Simulation summary

[r2SCAN] Y2MgSi2 (space group P4/mbm), (201) surface, ending in Si over Y: work function = 3.69 eV
[PBEsol] CoZr2Sc, (100) surface slab, thickness ≈ 9 Å, indices referred to the ordered cell: work function = 3.61 eV
[PBEsol] Zr2TiN (space group Immm), (103) surface: work function = 3.64 eV
[r2SCAN] InLa2Si2 (space group Pbam), (100) surface, terminated by half a layer of La, with Si beneath: work function = 2.60 eV
[r2SCAN] PdNi3Si4 (space group P21/m), (012) surface, terminated by 4 Si, with Ni3Pd beneath: work function = 4.78 eV
[r2SCAN] SnNi3 (space group Pmmn), (100) surface, spin-unpolarized: work function = 4.79 eV
[r2SCAN] GaZnGd (space group P63/mmc), (0001) surface, ZnGa-terminated, with Gd beneath: work function = 4.37 eV
[LDA] Ni3Ru4, (100) surface slab, roughly 8 Å in thickness, a {221} face of the cubic parent, outermost ruthenium substituted with iridium: work function = 4.78 eV
[r2SCAN] 4H hexagonal metallic silver, (10-10) surface: work function = 4.35 eV; vs measured: Ag (Fm-3m): work function 4.5 eV (value at 0 K)
[r2SCAN] CuY3 (space group Pnma), (301) surface: work function = 3.16 eV
[r2SCAN] AlGaTc2Si2 (space group P4mm), (110) surface: work function = 4.28 eV
[TM] C40 titanium disilicide, (0001) surface, 8.7 Å slab: work function = 3.84 eV; vs measured: TiSi2 (Fddd): work function 3.95 eV
[r2SCAN] Na2Pd5P3 (space group C2/c), (021) surface: work function = 3.43 eV
[r2SCAN] Ir4LaGe6, (001) surface slab, roughly 9 angstroms thick, using the ordered phase's crystallographic axes, outermost germanium atoms replaced by silicon (remark: doubtful): work function = 5.02 eV
[r2SCAN] PdY2Si3 (space group Fmmm), (001) surface, PdSi-terminated, with 2 Si beneath: work function = 4.94 eV
[r2SCAN] Ti2ScN3 (space group Immm), (010) surface: work function = 2.45 eV
[r2SCAN] PtY3 (space group Pnma), (001) surface, Pt-terminated, with Y beneath: work function = 3.35 eV
[r2SCAN] Nb7Zr (space group P4/mmm), (101) surface: work function = 3.89 eV
[r2SCAN] Ga6RhCoBa2 (space group R-3m), (0001) surface, Ba-terminated, with 3 Ga beneath: work function = 1.94 eV
[r2SCAN] AuGeP (space group C2), (001) surface, Ge-terminated, with Au beneath: work function = 4.27 eV
[BEEF-vdW] TiVS3 (space group P21/m), (100) surface, 11.4 Å film: work function = 5.17 eV
[r2SCAN] Ti5Sn3O (space group P63/mcm), (11-22) surface: work function = 4.01 eV
[vdW-DF] PbZr2C (space group P63/mmc), (11-20) surface, 6.7 Å slab: work function = 2.90 eV
[r2SCAN] Tl13Na3K8 (space group R-3m), (10-11) surface, terminated by half a layer of Na, with 2 K beneath: work function = 2.02 eV
[PBEsol+SOC] RuCrNbTa (space group P4mm), (110) surface, 4.4 Å slab (remark: doubtful): work function = 4.49 eV
[r2SCAN] MoV4C4 (space group I4/m), (130) surface: work function = 4.16 eV
[r2SCAN] ReGe2 (space group Pnma), (210) surface: work function = 4.80 eV
[r2SCAN] Mn5Cr3Ti4 (space group Amm2), (011) surface, Ti2Mn-terminated, with CrMn beneath: work function = 4.07 eV
[r2SCAN] LuMg2S3 (space group P-3m1), (10-13) surface: work function = 2.99 eV
[r2SCAN] AuSmGe (space group P63mc), (0001) surface, Au-terminated, with Ge beneath: work function = 5.05 eV
[r2SCAN] Ni2TbB2C (space group I4/mmm), (112) surface, spin-unpolarized: work function = 4.01 eV
[r2SCAN] Ta2P (space group Pnnm), (110) surface, Ta2P-terminated, with Ta beneath: work function = 4.48 eV